Computed values

Crystal; Symmetry; System; Method; Remark; Result
Au6P12Si3Sn7; Cmm2; -; r2SCAN+rVV10; -; net magnetic moment 0.00 μB/atom
NaScAs2O7; C2; -; r²SCAN; -; distance to the next valence band 0.13 eV
Co2La7LiO16Sr; P1; -; r2SCAN+U; -; "field gradient Vzz (Li) 0.044 ×10²¹ V/m²; field gradient's asymmetry (Li) 0.47; quadrupole coupling size (Li) 0.043 MHz; highest NQR line (Li) 0.022 MHz; field gradient Vzz (Sr) 3.23 ×10²¹ V/m²; field gradient's asymmetry (Sr) 0.58"
BaBi2In2Sn; Pmc2_1; -; HSE06; -; theoretical band gap 0.00 eV
AgAuBr2F3; P-1; -; r²SCAN; -; "energy above hull 50 meV/atom; cohesive energy 2.50 eV/atom; density 5.74 g/cm³; formation energy with spin-orbit coupling -0.860 eV/atom"
Hf10NiSb4Sn; I422; -; r²SCAN; -; states at the Fermi level 0.61 per eV per atom
Co8GeSi; P4/m; -; PBEsol; -; "energy of mixing from Co4Si and Co4Ge in the I4/m structure -0.618 meV/atom; Poisson's ratio (Hill average) 0.341; longitudinal speed of sound in a polycrystal 6.102 km/s; transverse speed of sound in a polycrystal 2.995 km/s; elastic Debye temperature 456.9 K"
Bi2BrErO4; P4/mmm; -; r²SCAN; -; "mean Bader basin volume (Er) 12.3 Å³; mean Bader basin volume (Bi) 20.1 Å³; mean Bader basin volume (O) 13.1 Å³; mean Bader basin volume (Br) 32.6 Å³"
BaCu2O2; I4_1/amd; temperature: 300; HSE06; -; lattice thermal conductivity along c at 300 K by the Boltzmann equation in HSE06 1.84 W/(m K)
Sr0.75Ba0.25Bi2Ta2O9; I4/mmm; randomly substituted solid solution; r²SCAN; The cell didn't keep the structure that is given, since the atoms of one kind of site moved 0.44 Å together, so its values are those of a distorted form; "mean lengths of the given structures bonds (Sr–O) 2.76 Å; mean lengths of the given structures bonds (Ba–O) 2.80 Å"
amorphous Al0.7Ti0.3O1.2N0.3 on GaN; -; -; r²SCAN; a learned potential made the glass; "insulator density 3.108 g/cm³; insulator's optical permittivity 3.732"
CdS3TeZn3; Cm; (010) surface plane, film thickness 5.9 Å; HSE06; -; theoretical band gap 3.05 eV